Calculated properties

Within r²SCAN, CuAuSn6 (space group C2/m) is found to have an electronic density of states N(E$_F$) with SO coupling of 0.48 per eV per atom.

In experiments on CsI (Pm-3m), the density is 4.51 g/cm³ (298 K, unactivated) and the cohesive energy is 127 kcal/mol, or 2.75 eV per atom (eight-coordinate structure). Within r²SCAN, B2 cesium iodide (treated as non-magnetic) is found to have a calculated density of 4.40 g cm⁻³ and an atomisation energy per atom of 2.75 eV atom⁻¹.